## tetragonal MgTb2 (space group I4/mmm)
r2SCAN results
site moments without 4f moments (Tb): 0.21 μB

## hexagonal Ho6MnTe2 (space group P-62m)
r²SCAN+rVV10 results
site moments without 4f moments (Mn): 3.41 μB